* TaMoS3Se in P-3m1, no. 164, neutral selenium vacancy defect (VSe), calculated in a cell of 36 atoms: r2SCAN+rVV10 mean outward NN displacement Δr around the defect 0.178 Å, maximum host-atom displacement 0.487 Å
* AuCu6Sn5 in P-6m2, no. 187, neutral tin vacancy defect (VSn) (site 3 of 3), calculated in a cell of 36 atoms: r2SCAN meta-GGA mean outward NN displacement Δr around the defect -0.373 Å, maximum host-atom displacement 0.801 Å
* La2IrRhP2O2 in P-4m2, no. 115, neutral oxygen vacancy defect (VO) (site 2 of 2), calculated in a cell of 32 atoms: r2SCAN meta-GGA mean outward NN displacement Δr around the defect 0.161 Å, maximum host-atom displacement 0.170 Å
* ordered GeS0.25Se0.25Te0.5 in R3m, no. 160, neutral antisite germanium on the sulfur sublattice (GeS), calculated in a cell of 32 atoms: r2SCAN meta-GGA mean outward NN displacement Δr around the defect -0.055 Å, maximum host-atom displacement 0.094 Å